Pd4PtAu3 (space group I4/mmm) was studied in r2SCAN, where its energy above hull equals 34 meV/atom, its cohesive energy equals 4.10 eV/atom, its states at Fermi level equals 0.69 per eV per atom, its unenhanced Sommerfeld coefficient equals 13.04 mJ/(mol K²), its density equals 15.82 g/cm³ and its formation energy with spin-orbit coupling equals -0.070 eV/atom. Within r2SCAN, tetragonal NbRuPtGa (space group I-4m2) is found to have an energy above hull of 89 meV/atom, a cohesive energy of 5.89 eV/atom, a states at Fermi level of 0.17 per eV per atom, an unenhanced Sommerfeld coefficient of 1.64 mJ/(mol K²), a density of 12.62 g/cm³ and a formation energy with spin-orbit coupling of -0.569 eV/atom. Within r2SCAN, hexagonal PdNb4S8 (space group P63/mmc) is found to have an energy above hull of 0.0 meV/atom, a cohesive energy of 5.28 eV/atom, a states at Fermi level of 0.64 per eV per atom, an unenhanced Sommerfeld coefficient of 19.8 mJ/(mol K²) and a density of 5.08 g/cm³. Within r2SCAN, Zr11Co4Ga9 (space group Cmmm) is found to have an energy above hull of 71 meV/atom, a cohesive energy of 5.00 eV/atom, a states at Fermi level of 0.42 per eV per atom, an unenhanced Sommerfeld coefficient of 24.0 mJ/(mol K²) and a density of 7.37 g/cm³. La2PtCu3As4 (space group P-4m2) was studied in r2SCAN, where its energy above hull equals 108 meV/atom, its cohesive energy equals 4.48 eV/atom, its states at Fermi level equals 0.29 per eV per atom, its unenhanced Sommerfeld coefficient equals 6.9 mJ/(mol K²), its density equals 8.54 g/cm³ and its formation energy with spin-orbit coupling equals -0.799 eV/atom. Tl9AmSe6 (space group I4/m) was studied in r2SCAN+rVV10, where its energy above hull equals 11 meV/atom, its cohesive energy equals 3.14 eV/atom, its states at Fermi level equals 0.09 per eV per atom, its unenhanced Sommerfeld coefficient equals 3.5 mJ/(mol K²), its density equals 9.27 g/cm³ and its formation energy with spin-orbit coupling equals -0.583 eV/atom. trigonal Nb10Ga6N (space group P-31m) was studied in r2SCAN, where its energy above hull equals 0.0 meV/atom, its cohesive energy equals 5.64 eV/atom, its states at Fermi level equals 0.37 per eV per atom, its unenhanced Sommerfeld coefficient equals 15.0 mJ/(mol K²) and its density equals 8.31 g/cm³. rhombohedral MgZn6Ga12 (space group R-3) was studied in r2SCAN, where its energy above hull equals 92 meV/atom, its cohesive energy equals 2.28 eV/atom, its states at Fermi level equals 0.31 per eV per atom, its unenhanced Sommerfeld coefficient equals 13.9 mJ/(mol K²) and its density equals 6.15 g/cm³. CaSc3Zn4 (space group P4/mmm) was studied in r2SCAN, where its energy above hull equals 40 meV/atom, its cohesive energy equals 2.84 eV/atom, its states at Fermi level equals 0.65 per eV per atom, its unenhanced Sommerfeld coefficient equals 12.16 mJ/(mol K²) and its density equals 4.61 g/cm³. Within r2SCAN, hexagonal Zr6FeAu2 (space group P-62m) is found to have an energy above hull of 78 meV/atom, a cohesive energy of 5.35 eV/atom, a states at Fermi level of 1.04 per eV per atom, an unenhanced Sommerfeld coefficient of 22.05 mJ/(mol K²), a density of 9.09 g/cm³ and a formation energy with spin-orbit coupling of -0.306 eV/atom. orthorhombic MgRh6Zn5 (space group Immm) was studied in r2SCAN, where its energy above hull equals 0.0 meV/atom, its cohesive energy equals 3.92 eV/atom, its states at Fermi level equals 0.51 per eV per atom, its unenhanced Sommerfeld coefficient equals 14.4 mJ/(mol K²) and its density equals 9.92 g/cm³. Ni21Sn2B6 (space group Fm-3m) was studied in r2SCAN, where its energy above hull equals 0.0 meV/atom, its cohesive energy equals 5.14 eV/atom, its states at Fermi level equals 0.55 per eV per atom, its unenhanced Sommerfeld coefficient equals 37.4 mJ/(mol K²), its density equals 8.84 g/cm³ and its formation energy with spin-orbit coupling equals -0.261 eV/atom. orthorhombic ScTiB3 (space group Cmcm) was studied in r2SCAN, where its energy above hull equals 70 meV/atom, its cohesive energy equals 6.33 eV/atom, its states at Fermi level equals 0.35 per eV per atom, its unenhanced Sommerfeld coefficient equals 4.10 mJ/(mol K²) and its density equals 4.06 g/cm³. Within r2SCAN, tetragonal Ca2PdPt3Al4 (space group P-4m2) is found to have an energy above hull of 0.0 meV/atom, a cohesive energy of 5.02 eV/atom, a states at Fermi level of 0.44 per eV per atom, an unenhanced Sommerfeld coefficient of 10.4 mJ/(mol K²), a density of 7.81 g/cm³ and a formation energy with spin-orbit coupling of -1.039 eV/atom. Within r2SCAN, La2Pd2Pt4Si (space group I4/mmm) is found to have an energy above hull of 51 meV/atom, a cohesive energy of 5.83 eV/atom, a states at Fermi level of 0.41 per eV per atom, an unenhanced Sommerfeld coefficient of 8.82 mJ/(mol K²), a density of 12.66 g/cm³ and a formation energy with spin-orbit coupling of -0.966 eV/atom. orthorhombic ordered Hf0.5Zr0.5Ge2 (space group Amm2) was studied in r2SCAN, where its energy above hull equals 0.0 meV/atom, its cohesive energy equals 5.15 eV/atom, its states at Fermi level equals 0.27 per eV per atom, its unenhanced Sommerfeld coefficient equals 1.89 mJ/(mol K²), its density equals 8.60 g/cm³ and its formation energy with spin-orbit coupling equals -0.553 eV/atom. monoclinic Ag5Se2F2 (space group C2/m) was studied in r2SCAN, where its energy above hull equals 58 meV/atom, its cohesive energy equals 2.91 eV/atom, its states at Fermi level equals 0.35 per eV per atom, its unenhanced Sommerfeld coefficient equals 7.38 mJ/(mol K²) and its density equals 6.68 g/cm³. Within r2SCAN, Ce2CoNi2 (space group C2/m) is found to have an energy above hull of 63 meV/atom, a cohesive energy of 4.64 eV/atom, a states at Fermi level of 0.82 per eV per atom, an unenhanced Sommerfeld coefficient of 9.65 mJ/(mol K²) and a density of 8.80 g/cm³. Ba5IrBi2 (space group Pnma) was studied in r2SCAN+rVV10, where its energy above hull equals 0.0 meV/atom, its cohesive energy equals 3.84 eV/atom, its states at Fermi level equals 0.20 per eV per atom, its unenhanced Sommerfeld coefficient equals 3.76 mJ/(mol K²), its density equals 6.86 g/cm³ and its formation energy with spin-orbit coupling equals -0.840 eV/atom. monoclinic Zr4NiCuP2 (space group Pm) was studied in r2SCAN, where its energy above hull equals 4 meV/atom, its cohesive energy equals 5.77 eV/atom, its states at Fermi level equals 0.65 per eV per atom, its unenhanced Sommerfeld coefficient equals 12.32 mJ/(mol K²) and its density equals 6.74 g/cm³. Within r2SCAN, trigonal Ti2Co4Al3 (space group P-3m1) is found to have an energy above hull of 76 meV/atom, a cohesive energy of 4.84 eV/atom, a states at Fermi level of 0.46 per eV per atom, an unenhanced Sommerfeld coefficient of 9.81 mJ/(mol K²) and a density of 5.95 g/cm³. orthorhombic CaInBi4 (space group Cmcm) was studied in r2SCAN+rVV10, where its energy above hull equals 122 meV/atom, its cohesive energy equals 2.73 eV/atom, its states at Fermi level equals 0.56 per eV per atom, its unenhanced Sommerfeld coefficient equals 7.98 mJ/(mol K²), its density equals 8.74 g/cm³ and its formation energy with spin-orbit coupling equals -0.230 eV/atom. tetragonal TiVNi (space group P4/nmm) was studied in r2SCAN, where its energy above hull equals 57 meV/atom, its cohesive energy equals 4.88 eV/atom, its states at Fermi level equals 0.83 per eV per atom, its unenhanced Sommerfeld coefficient equals 5.91 mJ/(mol K²) and its density equals 6.50 g/cm³. Within r2SCAN+rVV10, As4Se3 (space group R-3m) is found to have an energy above hull of 34 meV/atom, a cohesive energy of 2.97 eV/atom, a states at Fermi level of 0.015 per eV per atom, an unenhanced Sommerfeld coefficient of 0.28 mJ/(mol K²) and a density of 5.55 g/cm³. tetragonal NbGaSb (space group P4/nmm) was studied in r2SCAN, where its energy above hull equals 40 meV/atom, its cohesive energy equals 4.25 eV/atom, its states at Fermi level equals 0.44 per eV per atom, its unenhanced Sommerfeld coefficient equals 3.09 mJ/(mol K²), its density equals 8.16 g/cm³ and its formation energy with spin-orbit coupling equals -0.308 eV/atom. Within r2SCAN, NiTi2S4 (space group Fd-3m) is found to have an energy above hull of 0.0 meV/atom, a cohesive energy of 5.03 eV/atom, a states at Fermi level of 0.25 per eV per atom, an unenhanced Sommerfeld coefficient of 4.13 mJ/(mol K²) and a density of 3.92 g/cm³. Within r2SCAN, tetragonal Rh3As2 (space group P-4m2) is found to have an energy above hull of 53 meV/atom, a cohesive energy of 4.89 eV/atom, a states at Fermi level of 0.47 per eV per atom, an unenhanced Sommerfeld coefficient of 5.55 mJ/(mol K²) and a density of 9.86 g/cm³. Within r2SCAN, hexagonal BaIn5 (space group P6/mmm) is found to have an energy above hull of 79 meV/atom, a cohesive energy of 2.69 eV/atom, a states at Fermi level of 0.52 per eV per atom, an unenhanced Sommerfeld coefficient of 7.32 mJ/(mol K²) and a density of 6.65 g/cm³. Ti2CrGe2 (space group P4/mbm) was studied in r2SCAN, where its energy above hull equals 58 meV/atom, its cohesive energy equals 4.60 eV/atom, its states at Fermi level equals 0.67 per eV per atom, its unenhanced Sommerfeld coefficient equals 7.90 mJ/(mol K²) and its density equals 6.26 g/cm³. La2NiZn3 (space group Pmm2) was studied in r2SCAN, where its energy above hull equals 34 meV/atom, its cohesive energy equals 3.17 eV/atom, its states at Fermi level equals 0.76 per eV per atom, its unenhanced Sommerfeld coefficient equals 10.68 mJ/(mol K²) and its density equals 6.73 g/cm³. rhombohedral ThTcBr (space group R-3m) was studied in r2SCAN+rVV10, where its energy above hull equals 0.0 meV/atom, its cohesive energy equals 5.78 eV/atom, its states at Fermi level equals 0.62 per eV per atom, its unenhanced Sommerfeld coefficient equals 4.38 mJ/(mol K²), its density equals 8.18 g/cm³ and its formation energy with spin-orbit coupling equals -0.954 eV/atom. Within r2SCAN, Ba2In3GaAl4 (space group P-4m2) is found to have an energy above hull of 37 meV/atom, a cohesive energy of 3.22 eV/atom, a states at Fermi level of 0.22 per eV per atom, an unenhanced Sommerfeld coefficient of 5.2 mJ/(mol K²) and a density of 5.13 g/cm³.